Calculated properties

MgAl2O4 spinel (Fd-3m), temperature: 300 by Boltzmann equation in PET-MAD, on a structure that the potential relaxed and DFT didn't => share of the lattice thermal conductivity that is tunnelling between modes at 300 K by the Boltzmann equation in a learned potential 3.40 %, share of the heat-carrying phonons' scattering that is by four-phonon collisions at 300 K by the Boltzmann equation in a learned potential 2.6 %, free path beyond which half of the heat is carried at 300 K by the Boltzmann equation in a learned potential 68.9 nm, lattice thermal conductivity along a at 300 K by the Boltzmann equation in a learned potential 33.57 W/(m K), lattice thermal conductivity along b at 300 K by the Boltzmann equation in a learned potential 33.57 W/(m K), lattice thermal conductivity along c at 300 K by the Boltzmann equation in a learned potential 33.57 W/(m K); vs observed: thermal conductivity 0.15 W/(cm K) (spinel, single crystal, 298 K), thermal conductivity 15 W/(m K) (ceramic)
Cd2AsI (I-42d), temperature: 300 by Boltzmann equation in PET-MAD, on a structure that the potential relaxed and DFT didn't => share of the lattice thermal conductivity that is tunnelling between modes at 300 K by the Boltzmann equation in a learned potential 23.00 %, share of the heat-carrying phonons' scattering that is by four-phonon collisions at 300 K by the Boltzmann equation in a learned potential 33.0 %, free path beyond which half of the heat is carried at 300 K by the Boltzmann equation in a learned potential 15.0 nm, lattice thermal conductivity along a at 300 K by the Boltzmann equation in a learned potential 0.53 W/(m K), lattice thermal conductivity along b at 300 K by the Boltzmann equation in a learned potential 0.53 W/(m K), lattice thermal conductivity along c at 300 K by the Boltzmann equation in a learned potential 0.56 W/(m K)
ordered Sn₀.₂₅Ge₀.₂₅Si₀.₅ (P-4m2), temperature: 300 by Boltzmann equation in PET-MAD, on a structure that the potential relaxed and DFT didn't => share of the lattice thermal conductivity that is tunnelling between modes at 300 K by the Boltzmann equation in a learned potential 0.06 %, share of the heat-carrying phonons' scattering that is by four-phonon collisions at 300 K by the Boltzmann equation in a learned potential 16.3 %, free path beyond which half of the heat is carried at 300 K by the Boltzmann equation in a learned potential 621.7 nm, lattice thermal conductivity along a at 300 K by the Boltzmann equation in a learned potential 61.86 W/(m K), lattice thermal conductivity along b at 300 K by the Boltzmann equation in a learned potential 61.86 W/(m K), lattice thermal conductivity along c at 300 K by the Boltzmann equation in a learned potential 53.16 W/(m K)